First-principles data

parakeldyshite (Na2ZrSi2O7) (P-1) | r²SCAN | isochoric heat capacity C_V at T = 50 K 32 J/(mol K) | isochoric heat capacity C_V at T = 100 K 92 J/(mol K) | isochoric heat capacity C_V at T = 200 K 168 J/(mol K) | isochoric heat capacity C_V at T = 298 K 211 J/(mol K) | isochoric heat capacity C_V at T = 600 K 266 J/(mol K) | isochoric heat capacity C_V at T = 1000 K 286 J/(mol K)
Mg6CdZnO8 (P4/mmm) | r²SCAN | isochoric heat capacity C_V at T = 50 K 22 J/(mol K) | isochoric heat capacity C_V at T = 100 K 104 J/(mol K) | isochoric heat capacity C_V at T = 200 K 246 J/(mol K) | isochoric heat capacity C_V at T = 298 K 314 J/(mol K) | isochoric heat capacity C_V at T = 600 K 374 J/(mol K) | isochoric heat capacity C_V at T = 1000 K 390 J/(mol K)
orthorhombic Ba2BiInS5 (Cmc2_1) | r²SCAN+rVV10 | isochoric heat capacity C_V at T = 50 K 81.0 J/(mol K) | isochoric heat capacity C_V at T = 100 K 148.5 J/(mol K) | isochoric heat capacity C_V at T = 200 K 198.0 J/(mol K) | isochoric heat capacity C_V at T = 298 K 211.5 J/(mol K) | isochoric heat capacity C_V at T = 600 K 221.4 J/(mol K) | isochoric heat capacity C_V at T = 1000 K 223.2 J/(mol K)
monoclinic Bi2O3 (P2_1/c) | r²SCAN | isochoric heat capacity C_V at T = 50 K 34.0 J/(mol K) | isochoric heat capacity C_V at T = 100 K 60.0 J/(mol K) | isochoric heat capacity C_V at T = 200 K 91.0 J/(mol K) | isochoric heat capacity C_V at T = 298 K 106.0 J/(mol K) | isochoric heat capacity C_V at T = 600 K 119.0 J/(mol K) | isochoric heat capacity C_V at T = 1000 K 122.5 J/(mol K); vs measured: Bi2O3 (monoclinic, P21/c): heat capacity 113.5 J/(mol K) (298 K)
monoclinic O12Pt2Y5 (C2/m) | r²SCAN | isochoric heat capacity C_V at T = 50 K 48 J/(mol K) | isochoric heat capacity C_V at T = 100 K 144 J/(mol K) | isochoric heat capacity C_V at T = 200 K 294 J/(mol K) | isochoric heat capacity C_V at T = 298 K 370 J/(mol K) | isochoric heat capacity C_V at T = 600 K 443 J/(mol K) | isochoric heat capacity C_V at T = 1000 K 462 J/(mol K)
Sr2OsH6 (Fm-3m) | r²SCAN | isochoric heat capacity C_V at T = 50 K 32.4 J/(mol K) | isochoric heat capacity C_V at T = 100 K 59.4 J/(mol K) | isochoric heat capacity C_V at T = 200 K 86.4 J/(mol K) | isochoric heat capacity C_V at T = 298 K 111.6 J/(mol K) | isochoric heat capacity C_V at T = 600 K 164.7 J/(mol K) | isochoric heat capacity C_V at T = 1000 K 195.3 J/(mol K)
trigonal Cl3Fe (P312) | r²SCAN+U+rVV10 | isochoric heat capacity C_V at T = 50 K 25.6 J/(mol K) | isochoric heat capacity C_V at T = 100 K 57.6 J/(mol K) | isochoric heat capacity C_V at T = 200 K 84.4 J/(mol K) | isochoric heat capacity C_V at T = 298 K 92.0 J/(mol K) | isochoric heat capacity C_V at T = 600 K 97.6 J/(mol K) | isochoric heat capacity C_V at T = 1000 K 99.2 J/(mol K); vs measured: Cl3Fe (R-3): heat capacity 96.7 J/(mol K) (298 K)
LiSmGe (P-62m) | r²SCAN | isochoric heat capacity C_V at T = 50 K 21.9 J/(mol K) | isochoric heat capacity C_V at T = 100 K 43.8 J/(mol K) | isochoric heat capacity C_V at T = 200 K 62.4 J/(mol K) | isochoric heat capacity C_V at T = 298 K 68.4 J/(mol K) | isochoric heat capacity C_V at T = 600 K 73.2 J/(mol K) | isochoric heat capacity C_V at T = 1000 K 74.1 J/(mol K)
monoclinic KOH·4H2O (P2_1/c) | r²SCAN+rVV10 | isochoric heat capacity C_V at T = 50 K 42 J/(mol K) | isochoric heat capacity C_V at T = 100 K 90 J/(mol K) | isochoric heat capacity C_V at T = 200 K 142 J/(mol K) | isochoric heat capacity C_V at T = 298 K 178 J/(mol K) | isochoric heat capacity C_V at T = 600 K 244 J/(mol K) | isochoric heat capacity C_V at T = 1000 K 288 J/(mol K)
trigonal Ag2S2Sr (P-3m1) | r²SCAN | isochoric heat capacity C_V at T = 50 K 55.0 J/(mol K) | isochoric heat capacity C_V at T = 100 K 90.0 J/(mol K) | isochoric heat capacity C_V at T = 200 K 113.5 J/(mol K) | isochoric heat capacity C_V at T = 298 K 119.5 J/(mol K) | isochoric heat capacity C_V at T = 600 K 123.5 J/(mol K) | isochoric heat capacity C_V at T = 1000 K 124.0 J/(mol K)
BaBiPtO6 (P312) | r²SCAN | isochoric heat capacity C_V at T = 50 K 47.7 J/(mol K) | isochoric heat capacity C_V at T = 100 K 90.9 J/(mol K) | isochoric heat capacity C_V at T = 200 K 148.5 J/(mol K) | isochoric heat capacity C_V at T = 298 K 180.0 J/(mol K) | isochoric heat capacity C_V at T = 600 K 211.5 J/(mol K) | isochoric heat capacity C_V at T = 1000 K 219.6 J/(mol K)
Mg31ZnO32 (Pm-3m) | r²SCAN | isochoric heat capacity C_V at T = 50 K 32 J/(mol K) | isochoric heat capacity C_V at T = 100 K 262 J/(mol K) | isochoric heat capacity C_V at T = 200 K 858 J/(mol K) | isochoric heat capacity C_V at T = 298 K 1178 J/(mol K) | isochoric heat capacity C_V at T = 600 K 1472 J/(mol K) | isochoric heat capacity C_V at T = 1000 K 1549 J/(mol K)